DFT results

Calculations on ushkovite (MgFe2(PO4)2(OH)2·8H2O) with r2SCAN+U yield a single-crystal elastic constant C45 of -2.3 GPa, a single-crystal elastic constant C46 of -1.6 GPa and a single-crystal elastic constant C56 of 2.4 GPa.
Calculations on SrMg2ZnSi [I4mm] with r2SCAN yield a minimum zinc–silicon bond distance d_min of 2.46 Å, a minimum magnesium–silicon bond distance d_min of 2.76 Å and a minimum strontium–silicon bond distance d_min of 3.34 Å.
Calculations on C4H14MgN2O10P2 [P21] with r2SCAN+rVV10 yield a n(P 3p) per atom summed over filled states of 1.5, a P 3p-band center vs. VBM (occupied states) of -5.25 eV, a n(O 2p) per atom summed over filled states of 5.0 and an O 2p-band center vs. VBM (occupied states) of -2.77 eV.
With r2SCAN, we obtain for WFe4Rh [F-43m] a saturation magnetic polarisation Js of 1.43 T and a Fermi-level spin polarization of -30 %.
Calculations on GaAl2N3 [No. 119] (ε_biax = -3% in the (001) plane, all other strains zero) with MS2 (remark: doubtful) yield a harmonic mean of the directional hole effective masses of 0.595 m_0.
With r2SCAN+rVV10, we obtain for tetragonal TaMoN(001)/cubic SrSe(100) (remark: this method failed a lab check: work of separation) a separation work of 0.749 J m-2.
With r2SCAN, we obtain for HfSiGe2O8 [P2/m] an average electron effective mass of 0.44 m_0.
Calculations on Mg2HgZn2Se5 [I-4m2] (at 300 K) with r2SCAN+rVV10 yield an a-axis lattice thermal conductivity of a single 100 nm grain of 2.6 W/m-K, a lattice contribution to the thermal conductivity along b within one grain of size 100 nm of 2.6 W/m-K and a lattice thermal conductivity along the c axis within a single 100 nm grain of 0.54 W/m-K.
With a learned potential, we obtain for a-Se-Ge (22 at.% Ge, balance Se) a density (d) of 3.934 g cm⁻³, a total atomic number density of 30.542 atoms/nm³ and an average coordination number Z of 2.442.
Calculations on Co2Ag2Cu3 [No. 107] with r2SCAN+rVV10 (remark: doubtful: it includes the strain energy of another functional's geometry) yield a heat of formation of 0.24 eV per atom.
Calculations on RbMn5S8 [C2/m] with HSE06 yield a theoretical bandgap of 0.00 eV.
With r2SCAN+rVV10, we obtain for gamma-selenium dioxide [No. 26] a compression modulus of 32 GPa.
With r2SCAN with HSE06 band edges, we obtain for a phosphorus-for-hafnium substitution in monoclinic hafnium oxide a no-phonon line energy for electron trapping by the defect in charge state 0 of 3.02 eV, a Franck–Condon shift for electron capture at charge 0 of 1.42 eV, an average phonon energy ⟨ħω⟩ for electron trapping at a defect of charge 0 of 87 meV, a Huang–Rhys factor S (lower bound, electron capture, q = 0) of 16.4, a classical NMP barrier (e⁻ capture, initial charge state 0) of 0.46 eV and an emission peak energy for radiative electron capture in charge state 0 of 1.61 eV.
With rMGGAC, we obtain for Cs2KRbAgAuP2 [No. 1] (remark: doubtful) an average electron effective mass of 0.36 m_0.
With HSE06, we obtain for Pb4CuSe4Br [No. 156] a theoretical bandgap of 1.15 eV.
With r2SCAN+rVV10, we obtain for ZnInGaTe4 [I-4] (at 600 K) a lattice thermal conductivity along the a axis of 2.2 W/m-K, a κph ∥ b of 2.2 W/m-K and a κ_lat (c axis) of 1.8 W/m-K.
With r2SCAN with HSE06 band edges, we obtain for indium on the sulfur site in AuInS [No. 14] (at the defect's most favorable μ limit) (remark: further charges may be stable) a formation energy in the -3 charge state with the Fermi level at the valence band maximum of 6.69 eV.
Calculations on Cu2SiS2Te [No. 44] (constrained to the Cu2GeS2Te lattice) with PBEsol yield an average electron effective mass of 0.28 m_0.
With r2SCAN, we obtain for TaNb2O6 [No. 136] (remark: has imaginary modes) a most negative vibrational frequency of the lattice of -67 cm-1.
Calculations on SiCl4 (silicon tetrachloride) [No. 14] with r2SCAN+rVV10 yield an n-type DOS effective mass of 0.73 m_0, a NC (300 K) of 1.6e+19 per cm³, an energy difference between the first and second conduction bands of 0.31 eV, a hole effective mass of 7.7 m_0, a hole density-of-states effective mass of 7.4 m_0 and a Nv at 300 K of 5.1e+20 per cm³.
Calculations on Ga2AlN2Sb [No. 8] with r2SCAN yield a heat of formation of -0.38 eV per atom.
With r2SCAN + spin-orbit coupling, we obtain for p-type transport in LaScO2S [No. 99] a Seebeck coefficient S at T = 300 K and doping concentration 1e+18 cm⁻³ of 521 μV K⁻¹, a Seebeck coefficient S at T = 300 K and doping concentration 1e+19 cm⁻³ of 326 μV K⁻¹, a Seebeck coefficient S at T = 300 K and doping concentration 1e+20 cm⁻³ of 157 μV K⁻¹ and a Seebeck coefficient S at T = 300 K and doping concentration 1e+21 cm⁻³ of 70 μV K⁻¹.
Calculations on PdPtB [No. 10] with TM (remark: doubtful: it includes the strain energy of another functional's geometry) yield an energy relative to the ordered Pmn21 structure of -12.76 meV/atom.
With r2SCAN, we obtain for AlReO4 (010) [No. 65] a surface energy of 0.72 J m-2.